First-principles data

r²SCAN+U predicts that KCoPdF6 (P1) has a volume of 14.5 Å³ per atom.
DD-RSH-CAM with spin-orbit coupling predicts that SnAlCaN₃ (R3m) has a computed DD-RSH-CAM minimum direct gap minus fundamental gap of 0.16 eV.
r²SCAN+rVV10 predicts that CuI₇ (Cm) has a formation energy from the elements of 0.00 eV atom⁻¹.
r2SCAN meta-GGA predicts that Ta₄Cs₂O₁₁ (P3m1) has a density of 7.62 g/cc and a cohesive energy E_c of 6.71 eV atom⁻¹.